Computed values

When Sc$_5$HfAg$_4$ in P4/mmm is calculated with PBEsol, the B$_0$ is 89 GPa.
We ran r2SCAN+U on InVO$_2$ in C2/m and found that its B$_0$ is 139 GPa.
When Ca$_2$ScO$_3$ in Immm is calculated with r2SCAN, the B$_0$ is 138 GPa.
When WCoPt in Imm2 is calculated with HSE06, the B$_0$ is 310 GPa.
We ran r2SCAN+rVV10 on Ga$_2$SeS in P6$_3$mc and found that its B$_0$ is 34 GPa.
We ran r2SCAN on K6Nb5V5O28 in Cm and found that its B$_0$ is 44 GPa.
When LaMgFe$_2$Al$_7$ in Pbam is calculated with r2SCAN, the B$_0$ is 87 GPa.
When Mn$_3$(P$_2$O$_7$)$_2$ in P1 is calculated with r2SCAN+U, the B$_0$ is 40 GPa.
We ran PBEsol on MnFePdGa in F$\bar{4}$3m and found that its B$_0$ is 195 GPa.
We ran r2SCAN on Cr$_3$CoP$_4$ in Pm and found that its B$_0$ is 97 GPa.
When zinc carbodiimide (ZnCN$_2$) in R$\bar{3}$m is calculated with vdW-DF-cx, the B$_0$ is 126 GPa.
When TaW$_4$Mo in P2$_1$/m is calculated with r2SCAN, the B$_0$ is 292 GPa.